DFT results

compound  symmetry  functional  rms displacement u$_{rms}$ of Ca along [100] at T = 298 K [angstrom]  root-mean-square displacement of calcium atoms along b at 298 K [angstrom]  rms thermal displacement of Ca atoms parallel to c at 298 K [angstrom]  rms displacement u$_{rms}$ of La along [100] at T = 298 K [angstrom]  root-mean-square displacement of lanthanum atoms along b at 298 K [angstrom]  rms thermal displacement of La atoms parallel to c at 298 K [angstrom]
CaLa2Se4  P2/m  r²SCAN+rVV10  0.119  0.105  0.096  0.089  0.084  0.113